DFT results

compound	symmetry	functional	result
MgNa<sub>2</sub>Cl<sub>2</sub>Br<sub>2</sub>	No. 65	HSE06	unit cell volume (Z = 2) 366.8 Å³; volume per atom 26.20 Å³
Au<sub>4</sub>PdCa	No. 38	HSE06	unit cell volume 243.3 Å³; number of atoms in the cell 12
TlY<sub>3</sub>Mg<sub>2</sub>	No. 164	SevenNet-l3i5 (machine-learned potential)	unit cell volume 163.8 Å³; number of atoms in the cell 6
BiAg<sub>3</sub>	No. 221	LAK	unit cell volume (Z = 1) 90.70 Å³; volume per atom 22.67 Å³
HfRh4Zn2Si	P4/mmm	PBEsol	unit cell volume (Z = 1) 110.0 Å³
CuAg<sub>4</sub>Cl<sub>7</sub>	No. 8	r2SCAN+U+rVV10	unit cell volume (Z = 2) 496.1 Å³
RhFeBaP<sub>2</sub>	No. 119	r²SCAN	unit cell volume (Z = 2) 189.1 Å³
NaAgAs2S4	P1	r²SCAN	unit cell volume (8 atoms) 175.0 Å³; volume per atom 21.88 Å³